Computed values

YPdAg (I4mm)
functional: r2SCAN meta-GGA
ε_2^inter(0.5 eV): 13
ε_2^inter(0.75 eV): 23
ε_2^inter(1 eV): 34
ε_2^inter(1.25 eV): 38
ε_2^inter(1.5 eV): 16
ε_2^inter(2 eV): 5.7

YPd4Cu3 (P4/mmm)
functional: r2SCAN meta-GGA
ε_2^inter(0.5 eV): 69
ε_2^inter(0.75 eV): 34
ε_2^inter(1 eV): 19
ε_2^inter(1.25 eV): 15
ε_2^inter(1.5 eV): 22
ε_2^inter(2 eV): 26

ScAu2Sn (Cmcm)
functional: r2SCAN meta-GGA
ε_2^inter(3 eV): 15
ε_2^inter(5 eV): 6.0

ScPd14In (P4/mmm)
functional: r2SCAN meta-GGA
ε_2^inter(0.5 eV): 83
ε_2^inter(0.75 eV): 67
ε_2^inter(1 eV): 48
ε_2^inter(1.25 eV): 34
ε_2^inter(1.5 eV): 27
ε_2^inter(2 eV): 18